DFT results

Calculations on Al4CdAs4Se (R3m) with r2SCAN yield a volume of the unit cell (hexagonal axes, 30 atoms) of 714.6 Å³ and a volume per atom of 23.82 Å³.
With r2SCAN, we obtain for MoLuN3 (Ama2) a volume of the unit cell of 281.8 Å³, a number of atoms in the cell of 20 and a volume per atom of 14.09 Å³.
With r2SCAN, we obtain for Nb2Ta (Cmcm) a volume of the unit cell of 216.4 Å³ and a number of atoms in the cell of 12.
Calculations on Cd5STe4 (R3m) with PBE yield a volume of the unit cell (hexagonal axes) of 1029 Å³, a number of formula units Z of 3 and a volume per atom of 34.30 Å³.
Calculations on BiLaO2 (P-1) with r²SCAN+rVV10 yield a volume of the unit cell of 1439 Å³ and a number of formula units Z of 18.
Calculations on AgIn4 (I4/m) with N12 yield a volume of the unit cell (Z = 2) of 234.9 Å³.
With r2SCAN, we obtain for LaRhAu (P21/c) a volume of the unit cell (Z = 4) of 263.5 Å³.
Calculations on FeMnSr3O7 (I4mm) with SevenNet-l3i5 (machine-learned potential) yield a volume of the unit cell of 308.6 Å³, a number of atoms in the cell of 24 and a volume per atom of 12.86 Å³.
Calculations on TiSSe (R3m) with PBE+D3(BJ) yield a volume of the unit cell (hexagonal axes) of 177.6 Å³ and a number of formula units Z of 3.
With PBEsol, we obtain for Zr2Nb2C3 (R3m) a volume of the unit cell (hexagonal axes) of 278.4 Å³ and a number of atoms in the cell of 21.
Calculations on AlSn (P63/mmc) with WC yield a volume of the unit cell (4 atoms) of 113.0 Å³.
Calculations on Cd3Zn2SeTe4 (F222) with r2SCAN yield a volume of the unit cell (40 atoms) of 1248 Å³.
With r2SCAN, we obtain for Cr2S3 (C2/m) a volume of the unit cell of 353.0 Å³ and a number of formula units Z of 4.
With SevenNet-l3i5 (machine-learned potential), we obtain for GaSe (Fm-3m) a volume of the unit cell of 171.2 Å³ and a number of atoms in the cell of 8.
With HSE06, we obtain for Al2Ti2O7 (Fd-3m) a volume of the unit cell (Z = 8) of 853.7 Å³ and a volume per atom of 9.701 Å³.
Calculations on PtCo3Ir4Sr8 (R3m) with PBEsol yield a volume of the unit cell (hexagonal axes) of 1457 Å³ and a number of formula units Z of 3.
With EAM (force field), we obtain for PdNi (Fd-3m) a volume of the unit cell (Z = 16) of 422.6 Å³.
Calculations on epsilon-SnAg3 with PBE yield a volume of the unit cell (8 atoms) of 155.4 Å³.
Calculations on AuEuSrSb (F-43m) with r²SCAN+rVV10 yield a volume of the unit cell (Z = 4) of 463.5 Å³ and a volume per atom of 28.97 Å³.
With LDA, we obtain for Fe (Im-3m) a volume of the unit cell of 20.87 Å³, a number of atoms in the cell of 2 and a volume per atom of 10.43 Å³.
With PBEsol, we obtain for InAl2Ag3Zr6 (Cmmm) a volume of the unit cell of 462.4 Å³ and a number of formula units Z of 2.
With r²SCAN+SOC, we obtain for InZn2LaMg (F222) a volume of the unit cell (Z = 4) of 449.4 Å³.
With PET-OMat-S (machine-learned potential), we obtain for Hg4CsAs3 (P4/mmm) a volume of the unit cell of 235.9 Å³ and a number of formula units Z of 1.
Calculations on PtDyAs (P63/mmc) with r2SCAN yield a volume of the unit cell of 240.0 Å³, a number of formula units Z of 4 and a volume per atom of 20.00 Å³.